Simulation summary

## CaCuO2 [P4/mmm]
r2SCAN results
unit cell volume: 46.49 Å³
number of atoms in the cell: 4

## PrPd₃O₄ [Pm-3n]
r2SCAN results
cell volume: 204.6 Å³
number of atoms in the cell: 16